DFT-r2SCAN predicts that Nb4B3C2 (No. 63) has a vib. entropy (50 K) of 3.6 J/(mol K), a vib. entropy (100 K) of 25.2 J/(mol K), a vib. entropy (200 K) of 82.8 J/(mol K), a vib. entropy (298 K) of 137.7 J/(mol K), a vib. entropy (600 K) of 265.5 J/(mol K) and a vib. entropy (1000 K) of 372.6 J/(mol K).
DFT-r2SCAN gives MnP-type RhSb a vib. entropy (50 K) of 7.4 J/(mol K), a vib. entropy (100 K) of 25.6 J/(mol K), a vib. entropy (200 K) of 54.2 J/(mol K), a vib. entropy (298 K) of 73.0 J/(mol K), a vib. entropy (600 K) of 107.0 J/(mol K) and a vib. entropy (1000 K) of 132.4 J/(mol K).
r2SCAN+rVV10 predicts that ZnGaSnSb3 (No. 44) has a vib. entropy (50 K) of 41.4 J/(mol K), a vib. entropy (100 K) of 100.2 J/(mol K), a vib. entropy (200 K) of 186.6 J/(mol K), a vib. entropy (298 K) of 243.0 J/(mol K), a vib. entropy (600 K) of 345.6 J/(mol K) and a vib. entropy (1000 K) of 421.2 J/(mol K).
DFT-r2SCAN gives NaCu3F7 (No. 15) a vib. entropy (50 K) of 25 J/(mol K), a vib. entropy (100 K) of 86 J/(mol K), a vib. entropy (200 K) of 201 J/(mol K), a vib. entropy (298 K) of 288 J/(mol K), a vib. entropy (600 K) of 465 J/(mol K) and a vib. entropy (1000 K) of 602 J/(mol K).